DFT results

We ran r²SCAN+rVV10 on CsSnF₃ (space group R3c, No. 161) and found that its ρ is 4.65 g/cm3, its energy relative to competing phases is 53 meV atom⁻¹ and its cohesive energy per atom is 4.09 eV atom⁻¹.
We ran r²SCAN+rVV10 on RbKSe (space group P4/nmm) and found that its ρ is 3.11 g/cm3, its energy relative to competing phases is 37 meV atom⁻¹ and its cohesive energy per atom is 2.75 eV atom⁻¹.
We ran r²SCAN+U on MnCrGeO₆ (space group Pmn2₁, No. 31) and found that its ρ is 5.41 g/cm3, its energy relative to competing phases is 18 meV atom⁻¹ and its DOS at E_F is 0.07 per eV per atom.
We ran r2SCAN meta-GGA on Tl2CdF4 (space group Pbam) and found that its ρ is 7.58 g/cm3, its energy relative to competing phases is 18 meV atom⁻¹ and its cohesive energy per atom is 3.36 eV atom⁻¹.
We ran r2SCAN meta-GGA on Y₂Pt₃Si (space group P1̄, No. 2) and found that its ρ is 11.39 g/cm3, its energy relative to competing phases is 35 meV atom⁻¹, its cohesive energy per atom is 6.26 eV atom⁻¹ and its DOS at E_F is 0.42 per eV per atom.
We ran r2SCAN meta-GGA on V₂O₅ (space group Pna2₁, No. 33) and found that its ρ is 2.95 g/cm3 and its cohesive energy per atom is 5.80 eV atom⁻¹. Experiment gives V2O5 (Pmmn) a density of 3.35 g/cm³ (298 K) and a cohesive energy of 5.56 eV per atom.
When EuCN2 (space group Pnma) is calculated with r²SCAN+rVV10, the ρ is 5.06 g/cm3 and the cohesive energy per atom is 5.89 eV atom⁻¹.
We ran DFT (PBEsol) on antifluorite Mg₂Si (-1.6% (001) biaxial strain) and found that its ρ is 2.070 g/cm3, its mean NN distance is 2.714 Å, its shortest Si–X distance (X in the first shell) is 2.714 Å, its longest Si–X distance (X = first-shell neighbor) is 2.714 Å and its out-of-plane strain ε_⊥ for the (001) orientation is 0.690 %. Experimentally, unstrained Mg2Si (antifluorite, Fm-3m) has a density of 1.99 g/cm³.
We ran DFT (PBE) on RbMnCrCl₆ (space group R3, No. 146) and found that its ρ is 2.89 g/cm3, its energy relative to competing phases is 105 meV atom⁻¹ and its cohesive energy per atom is 3.19 eV atom⁻¹.
When ScMnNi₄ (space group P6₃mc, No. 186) is calculated with r2SCAN meta-GGA, the ρ is 7.28 g/cm3, the energy relative to competing phases is 18 meV atom⁻¹, the cohesive energy per atom is 4.66 eV atom⁻¹ and the DOS at E_F is 0.92 per eV per atom.
We ran r2SCAN meta-GGA on LiScMg₂ (space group Fm3̄m, No. 225) and found that its ρ is 1.89 g/cm3, its energy relative to competing phases is 106 meV atom⁻¹, its cohesive energy per atom is 2.20 eV atom⁻¹ and its DOS at E_F is 0.72 per eV per atom.
We ran r2SCAN meta-GGA on LiHgB₃O₆ (space group P2₁/c, No. 14) and found that its ρ is 4.57 g/cm3, its energy relative to competing phases is 35 meV atom⁻¹ and its cohesive energy per atom is 5.59 eV atom⁻¹.
When BaRhH₃ (space group Pm3̄m, No. 221) is calculated with r2SCAN meta-GGA, the ρ is 6.77 g/cm3, the cohesive energy per atom is 3.41 eV atom⁻¹ and the DOS at E_F is 0.20 per eV per atom.
We ran r2SCAN meta-GGA on cubic perovskite RbMgF₃ and found that its ρ is 4.16 g/cm3, its energy relative to competing phases is -15 meV atom⁻¹ and its cohesive energy per atom is 4.55 eV atom⁻¹.
When MnTe2 (space group Pa-3) is calculated with DFT (PBE), the ρ is 7.10 g/cm3, the energy relative to competing phases is 97 meV atom⁻¹, the cohesive energy per atom is 3.02 eV atom⁻¹ and the DOS at E_F is 0.86 per eV per atom. Measurements on it find a density of 6.15 g/cm³ (from lattice constant).
When Mn₂RuPd₆Pt₃ (space group P3̄m1, No. 164) is calculated with r2SCAN meta-GGA, the ρ is 13.31 g/cm3, the energy relative to competing phases is 47 meV atom⁻¹, the cohesive energy per atom is 4.79 eV atom⁻¹ and the DOS at E_F is 0.72 per eV per atom.